DFT results

compound  symmetry  functional  remark  result
rock salt strontium monoselenide  -  LDA  -  unit cell volume 231.1 Å³; number of formula units Z 4
tantalum rhenium carbide (TaRe2C)  I4/mmm  r2SCAN  -  unit cell volume 105.6 Å³; number of atoms in the cell 8
intermetallic WRu4Ag3  I4/mmm  PET-OMat-S (machine-learned potential)  -  unit cell volume 246.6 Å³; number of atoms in the cell 16
barium nickel germanide (BaNi2Ge2)  Fmmm  PBEsol  -  unit cell volume 388.6 Å³; number of atoms in the cell 20
potassium ruthenium oxide (KRuO3)  P21/c  MACE-MPA-0 (machine-learned potential)  -  unit cell volume (Z = 4) 402.6 Å³
SnGeTe3  P-31m  r2SCAN+rVV10  -  unit cell volume (Z = 2) 317.7 Å³; volume per atom 31.77 Å³
KNdGeS4  P21  r2SCAN  -  unit cell volume (Z = 2) 372.0 Å³
Cd2Be4S3Se3  P3m1  HSE06  -  unit cell volume (12 atoms) 229.8 Å³
tin hafnium oxide (SnHfO3)  R3m  PET-MAD-S 1.6+D3(BJ) (machine-learned potential)  -  unit cell volume (hexagonal axes) 214.3 Å³; number of atoms in the cell 15
potassium thallium vanadium fluoride (KTl2VF6)  P-1  PBE+U  -  unit cell volume 185.8 Å³; number of atoms in the cell 10
Cd4SSe3  P3m1  PBEsol  -  unit cell volume 218.9 Å³; number of atoms in the cell 8
hafnium platinum nickel silicide (Hf3Pt2NiSi3)  Imm2  r2SCAN  -  unit cell volume 317.9 Å³; number of formula units Z 2; volume per atom 17.66 Å³
intermetallic RhPd2  I4/mmm  r2SCAN  -  unit cell volume 88.32 Å³; number of atoms in the cell 6
Gd4CuSn8  Pmm2  PBE+U  -  unit cell volume 339.2 Å³; number of formula units Z 1
ScS4  P4/mcc  OFR2  -  unit cell volume (10 atoms) 196.1 Å³
YSnN2  R-3m  LDA  -  unit cell volume (hexagonal axes, 12 atoms) 167.7 Å³
GeSi3O8  C2  LDA  -  unit cell volume 310.6 Å³; number of formula units Z 2
SrTlO6I  P312  MACE-MPA-0 (machine-learned potential)  -  unit cell volume 145.6 Å³; number of formula units Z 1
MgZnS2  Pnma  SevenNet-0 (machine-learned potential)  -  unit cell volume (16 atoms) 326.6 Å³; volume per atom 20.41 Å³
Ca2Mg4AsBi3  Cm  PBE  -  unit cell volume 577.5 Å³; number of atoms in the cell 20; volume per atom 28.87 Å³
CsAsN2  Fd-3m  N12-SX  -  unit cell volume 540.1 Å³; number of formula units Z 8
strontium hafnium iron oxide (Sr2HfFeO6)  Fm-3m  SevenNet-l3i5 (machine-learned potential)  -  unit cell volume 521.3 Å³; number of atoms in the cell 40
ZrNbAl4  F-43m  r2SCAN  -  unit cell volume 399.2 Å³; number of formula units Z 4
zirconium titanium gold nitride (ZrTiAuN)  Cmcm  r2SCAN  -  unit cell volume (16 atoms) 233.9 Å³
Fe8N7  R-3m  r2SCAN  -  unit cell volume (hexagonal axes, Z = 3) 489.1 Å³
β-cobalt metal  -  r2SCAN  -  unit cell volume (4 atoms) 43.56 Å³; volume per atom 10.89 Å³
Cu6Sn5  C2/c  r2SCAN  -  unit cell volume (44 atoms) 777.0 Å³
gallium aluminum nitride (GaAlN2)  P3m1  PBEsol  -  unit cell volume 43.68 Å³; number of formula units Z 1; volume per atom 10.92 Å³
intermetallic NbRhIr2  P4/mmm  r2SCAN  -  unit cell volume 58.79 Å³; number of formula units Z 1; volume per atom 14.70 Å³
Cu2Se  Pn-3m  PBEsol  -  unit cell volume (Z = 2) 136.0 Å³
ScTi5W2Zn4  I4/mmm  r2SCAN+D3(BJ)  -  unit cell volume (Z = 2) 380.6 Å³
intermetallic Ti2MoFe  P2/m  EAM (force field)  doubtful: it relaxed to a cell whose proportions differ from the given one's by over 8%  unit cell volume (Z = 1) 61.59 Å³